Computed values

Formula & Symmetry & Method & Result \\
\hline
CdGaPS & R3m & r2SCANh & unit cell volume (hexagonal axes, 12 atoms) 268.7 Å³ \\
Au$_2$Te$_2$S & C2/m, no. 12 & DFT-r2SCAN & unit cell volume 569.4 Å³; number of atoms in the cell 20 \\
Cu$_3$Sn & P6$_3$/mmc, no. 194 & DFT-HSE06 & unit cell volume 115.5 Å³; number of formula units Z 2 \\
Rh$_6$ZnAl$_5$ & Cmmm, no. 65 & DFT-r2SCAN & unit cell volume 316.6 Å³; number of atoms in the cell 24 \\
YTeS & Cm, no. 8 & DFT-PBEsol & unit cell volume 330.4 Å³; number of atoms in the cell 12 \\
NiSc$_4$N$_3$ & Cmcm, no. 63 & DFT-r2SCAN & unit cell volume (Z = 4) 402.6 Å³ \\
Mg$_2$AuSn & P4/mmm, no. 123 & PET-MAD-S 1.6 (machine-learned potential) & unit cell volume 81.39 Å³; number of atoms in the cell 4 \\
In$_2$Ga$_4$Sb$_5$P & Cm, no. 8 & DFT-r2SCAN & unit cell volume 700.8 Å³; number of formula units Z 2 \\